{"compound": "Li3TbAs2", "space_group": "P-3m1, no. 164", "method": "ab initio molecular dynamics (r2SCAN, at a learned potential's melting point)", "AIMD enthalpy change on melting [kJ/mol]": 155.4, "volume change on melting [%]": 20.7, "melt density from ab initio molecular dynamics at the calculated melting temperature [g cm⁻³]": 3.76}